DFT results

Calculations on tetragonal LaY4Mg5 intermetallic [#123] with r2SCAN meta-GGA yield a modulus of rigidity of 21.6 GPa, a Young's modulus (Y) of 55.0 GPa, a Poisson's ratio of 0.28, a density of 3.59 g/cm^3, a bulk modulus under hydrostatic loading of 40.9 GPa and an A^U of 3.9.
Calculations on tetragonal hafnium tantalum tungsten carbide (HfTaW3C2) [#107] with r2SCAN meta-GGA yield a modulus of rigidity of 142 GPa and a Young's modulus (Y) of 365 GPa.
Calculations on trigonal K6ScHf2Te6Cl3 [#162] with r2SCAN+rVV10 yield a modulus of rigidity of 20 GPa and a Young's modulus (Y) of 49 GPa.
With r2SCAN meta-GGA, we obtain for Sr4MgIn [P4/mmm] a modulus of rigidity of 12.6 GPa, a Young's modulus (Y) of 30.9 GPa, a Poisson's ratio of 0.22, a density of 3.22 g/cm^3, a bulk modulus under hydrostatic loading of 18.4 GPa and an A^U of 0.48.
With r2SCAN meta-GGA, we obtain for monoclinic SrMn3Al9 intermetallic [#12] a modulus of rigidity of 62 GPa and a Young's modulus (Y) of 147 GPa.
Calculations on monoclinic C3H5CuN4S [#14] with r2SCAN+rVV10 yield a modulus of rigidity of 11.5 GPa, a Young's modulus (Y) of 29.1 GPa, a Poisson's ratio of 0.27, a density of 2.26 g/cm^3, a bulk modulus under hydrostatic loading of 19.0 GPa and an A^U of 1.7.
Calculations on rhombohedral zinc hafnium fluoride (ZnHfF6) [#148] with r2SCAN meta-GGA yield a modulus of rigidity of 23.6 GPa, a Young's modulus (Y) of 44.7 GPa, a Poisson's ratio of -0.05, a density of 5.13 g/cm^3, a bulk modulus under hydrostatic loading of 8.9 GPa and an A^U of 4.5.
With r2SCAN+rVV10, we obtain for tetragonal silver zinc gallium telluride (AgZn2GaTe4) [#121] a modulus of rigidity of 21.2 GPa, a Young's modulus (Y) of 55.9 GPa, a Poisson's ratio of 0.32, a density of 5.84 g/cm^3, a bulk modulus under hydrostatic loading of 51.0 GPa and an A^U of 0.75.
Calculations on tetragonal Y5RhIn4 intermetallic [#123] with r2SCAN meta-GGA yield a modulus of rigidity of 28.5 GPa, a Young's modulus (Y) of 75.0 GPa, a Poisson's ratio of 0.32, a density of 6.64 g/cm^3, a bulk modulus under hydrostatic loading of 68.3 GPa and an A^U of 1.4.
With r2SCAN meta-GGA, we obtain for Zr2Nb3Ru [P63/mmc] a modulus of rigidity of 56.8 GPa, a Young's modulus (Y) of 153 GPa, a Poisson's ratio of 0.34, a density of 8.07 g/cm^3, a bulk modulus under hydrostatic loading of 163 GPa and an A^U of 0.10.
Calculations on CaTiMo(PO4)3 [R3c] with r2SCAN+U yield a modulus of rigidity of 52.5 GPa, a Young's modulus (Y) of 138 GPa, a Poisson's ratio of 0.32, a density of 3.25 g/cm^3, a bulk modulus under hydrostatic loading of 126 GPa and an A^U of 0.07.
Calculations on Cd2Os(CN)6 [P-31m] with r2SCAN meta-GGA yield a modulus of rigidity of 21.8 GPa, a Young's modulus (Y) of 58.7 GPa, a Poisson's ratio of 0.35, a density of 4.09 g/cm^3, a bulk modulus under hydrostatic loading of 64.6 GPa and an A^U of 1.1.
Calculations on orthorhombic hafnium molybdenum silicide (HfMoSi) [#62] with r2SCAN meta-GGA yield a modulus of rigidity of 113 GPa, a Young's modulus (Y) of 286 GPa, a Poisson's ratio of 0.26, a density of 10.2 g/cm^3, a bulk modulus under hydrostatic loading of 197 GPa and an A^U of 0.47.
With r2SCAN meta-GGA, we obtain for trigonal RbK2ScV2O8 [#164] a modulus of rigidity of 37 GPa and a Young's modulus (Y) of 91 GPa.
With r2SCAN meta-GGA, we obtain for Pd3Te2Se6 [R-3] a modulus of rigidity of 17 GPa and a Young's modulus (Y) of 47 GPa.
With r2SCAN+rVV10, we obtain for CsAs2S3 [Pmmn] a modulus of rigidity of 3 GPa and a Young's modulus (Y) of 9 GPa.
Calculations on orthorhombic zirconium tantalum silicide (Zr3TaSi2) [#42] with r2SCAN meta-GGA yield a modulus of rigidity of 110 GPa, a Young's modulus (Y) of 266 GPa, a Poisson's ratio of 0.21, a density of 7.70 g/cm^3, a bulk modulus under hydrostatic loading of 152 GPa and an A^U of 0.13.
Calculations on cubic strontium hafnium titanium oxide (Sr2HfTiO6) [#225] with r2SCAN meta-GGA yield a modulus of rigidity of 110 GPa, a Young's modulus (Y) of 275 GPa, a Poisson's ratio of 0.25, a density of 6.41 g/cm^3, a bulk modulus under hydrostatic loading of 182 GPa and an A^U of 0.09.
With r2SCAN meta-GGA, we obtain for ScZrIr6 [P4/mmm] a modulus of rigidity of 140 GPa, a Young's modulus (Y) of 360 GPa, a Poisson's ratio of 0.28, a density of 17.5 g/cm^3, a bulk modulus under hydrostatic loading of 276 GPa and an A^U of 0.88.
With r2SCAN meta-GGA, we obtain for orthorhombic yttrium scandium phosphide (Y3ScP4) [#65] a modulus of rigidity of 64.8 GPa, a Young's modulus (Y) of 158 GPa, a Poisson's ratio of 0.21, a density of 4.12 g/cm^3, a bulk modulus under hydrostatic loading of 92.0 GPa and an A^U of 0.33.
With r2SCAN+rVV10, we obtain for orthorhombic magnesium nickel copper antimonide (MgNiCu2Sb2) [#24] a modulus of rigidity of 38 GPa and a Young's modulus (Y) of 101 GPa.
Calculations on orthorhombic AgCuS (silver copper sulfide) [#63] with r2SCAN meta-GGA yield a modulus of rigidity of 16.5 GPa, a Young's modulus (Y) of 44.7 GPa, a Poisson's ratio of 0.35, a density of 6.14 g/cm^3, a bulk modulus under hydrostatic loading of 44.6 GPa and an A^U of 2.1. When it is measured, the density is 6.26 g/cm³ (stromeyerite, from X-ray cell).
With r2SCAN meta-GGA, we obtain for monoclinic La2Y2Co intermetallic [#12] a modulus of rigidity of 11.8 GPa, a Young's modulus (Y) of 31.6 GPa, a Poisson's ratio of 0.34, a density of 5.53 g/cm^3, a bulk modulus under hydrostatic loading of 30.9 GPa and an A^U of 2.2.
With r2SCAN meta-GGA, we obtain for tetragonal Ca3SiO5 (tricalcium silicate) [#140] a modulus of rigidity of 67 GPa and a Young's modulus (Y) of 166 GPa. As measured, Ca3SiO5 (phase not stated) has a Young's modulus of 135 GPa.